| Crystal | Space group | Method | Result |
|---|---|---|---|
| Hf2MnPt9 | P4/mmm | r2SCAN meta-GGA | volume of the conventional unit cell (12 atoms) 188.8 Å³; volume per atom 15.73 Å³ |
| ScMg2Au2Zn2 | R-3m | r2SCAN meta-GGA | unit-cell volume (hexagonal axes) 380.7 Å³; number of atoms in the cell 21; volume per atom 18.13 Å³ |
| rock-salt InN | Fm-3m | DFT (PBE) | unit-cell volume (Z = 4) 104.7 Å³ |
| GdAlO3 perovskite | Pnma | r2SCAN, at 300 K with vibrations | unit cell volume (Z = 4) 209.6 Å³ |
| K3BC2N2 | Imm2 | r2SCAN+rVV10 | cell volume 293.1 Å³; number of formula units Z 2 |
| Sc3As2Se | Pmmn | r2SCAN meta-GGA | unit cell volume (12 atoms) 246.0 Å³ |
| Au3NiCu4Sn4 | Amm2 | SevenNet-l3i5 (machine-learned potential) | unit cell volume (24 atoms) 431.5 Å³ |
| zinc-blende GaSb | F-43m | PET-OMat-S (machine-learned potential) | cell volume 240.1 Å³; number of atoms in the cell 8 |
| NaReN2 | P6_3/mmc | r2SCAN meta-GGA | unit cell volume 83.44 Å³; number of atoms in the cell 8 |
| TaTiNb4Si4 | P4/m | DFT (PBEsol) | unit-cell volume 154.0 Å³; number of atoms in the cell 10 |
| BeLa3PS4 | P-43m | PET-OMAD-S (machine-learned potential) | cell volume V (9 atoms) 223.7 Å³; volume per atom 24.85 Å³ |
| LiSbF6 | Fm-3m | r2SCAN+D3(BJ)-ATM | cell volume 469.6 Å³; number of formula units Z 4 |